First-principles data

r2SCAN+rVV10 predicts that K3CmAs2S8 (C2/c) has an energy above the hull (EAH) of 0.0 meV per atom, a cohesion energy of 3.75 eV per atom, a calculated density of 3.39 g/cm3, a total magnetic moment of 7 μB per formula unit and an energy of formation including the spin-orbit interaction of -1.053 eV per atom. r2SCAN+rVV10 gives C12H7LaN2O7 (Cc) an energy above the hull (EAH) of 187 meV per atom, a cohesion energy of 5.66 eV per atom and a calculated density of 2.42 g/cm3.